Calculations on YRu2Ga2B (space group P4/mmm) with PBEsol+DMFT yield a maximum long-time d-shell magnetic moment in the paramagnetic phase of 0.045 μ_B and a largest instantaneous d-shell magnetic moment of 1.467 μ_B. With r2SCAN, we obtain for Y2RhCu (space group P21/m) a bulk modulus B_0 of 82 GPa. Calculations on Ba2Mg12Al5 (space group R-3m) with r2SCAN yield a 400–700 nm absorption cross section per volume of a sphere in water in the small-particle limit of 10 μm²/μm³ and a 700–1350 nm absorption cross section per volume of a sphere in water in the small-particle limit of 2.7 μm²/μm³. With HSE06, we obtain for a neutral vacant Sn site (next to 6 S) in a sheet of ordered SnTe0.25S1.75 (36-atom host supercell) a theoretical largest gap near E_F of 1.477 eV and a theoretical energy separation between the highest filled and lowest empty states of 1.477 eV. With HSE06 + spin-orbit coupling, we obtain for holes in NaYS2 (space group R-3m) a S (900 K, doping 1e+18 cm⁻³) of 768 μV K⁻¹, a S (900 K, doping 1e+19 cm⁻³) of 570 μV K⁻¹, a S (900 K, doping 1e+20 cm⁻³) of 374 μV K⁻¹ and a S (900 K, doping 1e+21 cm⁻³) of 188 μV K⁻¹. Calculations on Au2SiTe3 (space group Cc) with r2SCAN+rVV10 yield a rigidity modulus of 16.4 GPa, a modulus of elasticity in tension of 41.8 GPa, a Poisson ratio of 0.27, a ρ of 8.00 g/cm^3, an incompressibility K of 29.3 GPa and a universal elastic anisotropy (A_U) of 0.80. With PBEsol+DMFT, we obtain for La3TiAl2O9 (space group P-3m1) (+1.5% biaxial strain in the (11-20) plane) a maximum long-time d-shell magnetic moment in the paramagnetic phase of 0.904 μ_B and a largest instantaneous d-shell magnetic moment of 1.358 μ_B. Calculations on Ca(OH)Cl (space group P6_3mc) with r2SCAN yield a mean vibrational wavenumber of the Ca sublattice of 197 cm^-1, a mean vibrational wavenumber of the O sublattice of 378 cm^-1, a mean vibrational wavenumber of the H sublattice of 1624 cm^-1 and a mean vibrational wavenumber of the Cl sublattice of 152 cm^-1. Calculations on Sn on Te's site in TeSeO4 (space group Cc) with r2SCAN with HSE06 band edges (remark: further charges may be stable) yield a FWHM at 300 K of the luminescence from hole capture by a centre of charge -2 of 0.66 eV. Calculations on Na3CuF7 (space group Cm) with r2SCAN yield a magnetic moment of 0.00 μ_B/atom. With DD-r2SCANH, we obtain for Zn2CdC3N6 (space group C2/m) a theoretical band gap of 4.37 eV. Calculations on Mg3SnTe4 (space group R-3m) with r2SCAN+rVV10 (remark: doubtful: it includes the strain energy of another functional's geometry) yield a formation energy of -0.79 eV per atom. With v2-sregTM, we obtain for Y3CoO (space group P4/mbm) a theoretical band gap of 0.00 eV. Calculations on IrSnTe4 (space group C2/m) (uniaxial strain ε = +1.5% along [001]) with LDA yield a volume of 27.0 Å3/atom. Calculations on CaAsSe3 (space group P1) with r2SCAN+rVV10 yield an effective mass of holes in a direction inclined at 14° to [1−11] of 0.69 m_e, an effective mass of holes in a direction inclined at 7° to [011] of 0.91 m_e and an effective mass of holes in a direction inclined at 2° to [110] of 3.9 m_e. With r2SCAN+rVV10, we obtain for BiGe5Te4 (space group I4/mmm) a density of states at the Fermi level of 0.23 per eV per atom.